Computed values

crystal; functional; remark; result
tetragonal ZnF2 (100)/tetragonal InGaSb2 (112) [zincblende (110)] junction; r2SCAN+rVV10 with HSE06 band edges; -; "valence band offset Ev(ZnF2) − Ev(InGaSb2) -5.01 eV; conduction band offset Ec(ZnF2) − Ec(InGaSb2) 1.03 eV"
rhombohedral MgB9N (0001)/monoclinic CaGa4O7 (100) junction; r2SCAN+rVV10 with HSE06 band edges; -; "valence band offset Ev(MgB9N) − Ev(CaGa4O7) 3.76 eV; conduction band offset Ec(MgB9N) − Ec(CaGa4O7) 1.62 eV"
Pnma Na2S5(011) on Pca21 HfO2(110); r2SCAN+rVV10 with HSE06 band edges; -; "valence band offset Ev(Na2S5) − Ev(HfO2) 2.09 eV; conduction band offset Ec(Na2S5) − Ec(HfO2) -1.17 eV"
monoclinic As2Te3 (100)/cubic KMgF3 (100) junction; r2SCAN+rVV10 with HSE06 band edges; -; "valence band offset Ev(As2Te3) − Ev(KMgF3) 4.31 eV; conduction band offset Ec(As2Te3) − Ec(KMgF3) -4.82 eV"
cubic SrTiO3 (110)/orthorhombic Bi2SiO5 (110) junction; r2SCAN+rVV10 with HSE06 band edges; -; "valence band offset Ev(SrTiO3) − Ev(Bi2SiO5) -0.177 eV; conduction band offset Ec(SrTiO3) − Ec(Bi2SiO5) -0.579 eV"
cubic RbMnF3 (100)/cubic PbSe (100) junction; r2SCAN+rVV10 with HSE06 band edges; -; "valence band offset Ev(RbMnF3) − Ev(PbSe) -1.67 eV; conduction band offset Ec(RbMnF3) − Ec(PbSe) 3.51 eV"
monoclinic BaBiO3 (010)/rhombohedral SrCN2 (11-20) junction; r2SCAN+rVV10 with HSE06 band edges; -; "valence band offset Ev(BaBiO3) − Ev(SrCN2) -0.42 eV; conduction band offset Ec(BaBiO3) − Ec(SrCN2) -4.24 eV"
tetragonal AlGaAs2 (100) [zincblende (110)]/cubic BaSnO3 (100) junction, coincidence cell 3; r2SCAN+rVV10 with HSE06 band edges; -; "valence band offset Ev(AlGaAs2) − Ev(BaSnO3) 2.78 eV; conduction band offset Ec(AlGaAs2) − Ec(BaSnO3) 1.95 eV"
tetragonal Ga2AsP (112) [zincblende (110)]/cubic ScPtSb (110) junction; r2SCAN+rVV10 with HSE06 band edges; -; "valence band offset Ev(Ga2AsP) − Ev(ScPtSb) -0.932 eV; conduction band offset Ec(Ga2AsP) − Ec(ScPtSb) 0.0508 eV"
cubic AlAs (110)/monoclinic Cu2SiSe3 (010) junction, coincidence cell 2; r2SCAN+rVV10 with HSE06 band edges; -; "valence band offset Ev(AlAs) − Ev(Cu2SiSe3) -0.337 eV; conduction band offset Ec(AlAs) − Ec(Cu2SiSe3) 0.230 eV"
cubic InSb (110)/chalcopyrite ZnSnSb2 (110) junction; r2SCAN+rVV10 with HSE06 band edges; not checked against measurements; "valence band offset Ev(InSb) − Ev(ZnSnSb2) -0.05 eV; conduction band offset Ec(InSb) − Ec(ZnSnSb2) -0.32 eV"
Ibam SiSe2(010) on F-43m InP(100); r2SCAN+rVV10 with HSE06 band edges; -; "valence band offset Ev(SiSe2) − Ev(InP) -1.86 eV; conduction band offset Ec(SiSe2) − Ec(InP) -0.58 eV"
cubic AgSbF6 (110)/cubic Si (110) junction; r2SCAN+rVV10 with HSE06 band edges; -; "valence band offset Ev(AgSbF6) − Ev(Si) -1.34 eV; conduction band offset Ec(AgSbF6) − Ec(Si) 0.878 eV"
perovskite YScO3 (001)/cubic MgAl2O4 (110) junction; r2SCAN+rVV10 with HSE06 band edges; -; "valence band offset Ev(YScO3) − Ev(MgAl2O4) 0.53 eV; conduction band offset Ec(YScO3) − Ec(MgAl2O4) -0.44 eV"
orthorhombic PdSe2 (001)/zinc-blende AlSb (110) junction; r2SCAN+rVV10 with HSE06 band edges; -; valence band offset Ev(PdSe2) − Ev(AlSb) 0.252 eV
rhombohedral RbTbS2 (10-14)/tetragonal BaTiO3 (210) junction; r2SCAN+rVV10 with HSE06 band edges; 4f levels left out; "valence band offset Ev(RbTbS2) − Ev(BaTiO3) 1.02 eV; conduction band offset Ec(RbTbS2) − Ec(BaTiO3) 0.864 eV"
Pnna GeAsSe(001) on I4/mmm CsAuCl3(001); r2SCAN+rVV10 with HSE06 band edges; -; "valence band offset Ev(GeAsSe) − Ev(CsAuCl3) -0.75 eV; conduction band offset Ec(GeAsSe) − Ec(CsAuCl3) 0.68 eV"
cubic SrN2O6 (110)/orthorhombic Sb2S3 (100) junction; r2SCAN+rVV10 with HSE06 band edges; -; "valence band offset Ev(SrN2O6) − Ev(Sb2S3) -2.75 eV; conduction band offset Ec(SrN2O6) − Ec(Sb2S3) 1.24 eV"
X1-La2SiO5 (100)/monoclinic PbTi3O7 (101) junction; r2SCAN+rVV10 with HSE06 band edges; -; "valence band offset Ev(La2SiO5) − Ev(PbTi3O7) -0.35 eV; conduction band offset Ec(La2SiO5) − Ec(PbTi3O7) 2.60 eV"
cubic RbMnF3 (111)/orthorhombic SrCO3 (001) junction; r2SCAN+rVV10 with HSE06 band edges; -; "valence band offset Ev(RbMnF3) − Ev(SrCO3) 0.314 eV; conduction band offset Ec(RbMnF3) − Ec(SrCO3) -0.603 eV"
hexagonal CuScO2 (11-20)/cubic BaSnO3 (100) junction; r2SCAN+rVV10 with HSE06 band edges; -; "valence band offset Ev(CuScO2) − Ev(BaSnO3) 1.63 eV; conduction band offset Ec(CuScO2) − Ec(BaSnO3) 2.70 eV"
cubic CaTe (100)/hexagonal PrBr3 (11-20) junction; r2SCAN+rVV10 with HSE06 band edges; 4f levels left out; "valence band offset Ev(CaTe) − Ev(PrBr3) 2.79 eV; conduction band offset Ec(CaTe) − Ec(PrBr3) 0.502 eV"
orthorhombic InOF (101)/zinc-blende AlSb (110) junction; r2SCAN+rVV10 with HSE06 band edges; -; "valence band offset Ev(InOF) − Ev(AlSb) -3.29 eV; conduction band offset Ec(InOF) − Ec(AlSb) -1.70 eV"
Fm-3m PbS(100) on Fm-3m HfO2(111); r2SCAN+rVV10 with HSE06 band edges; -; "valence band offset Ev(PbS) − Ev(HfO2) 2.60 eV; conduction band offset Ec(PbS) − Ec(HfO2) -2.39 eV"